DFT results

Formula & Space group & Theory & Plasma frequency [eV] & v_F,rms [×10⁵ m/s] & ρλ [×10⁻¹⁶ Ω m²] & Minimum plasma energy ħω_p [eV] & Maximum plasma energy ħω_p [eV] & ρλ product along the best axis [×10⁻¹⁶ Ω m²] \\
\hline
monoclinic Ta3Nb2Mo & P21/m & r²SCAN & 4.86 & 3.97 & 9.04 & 4.63 & 5.24 & 8.11 \\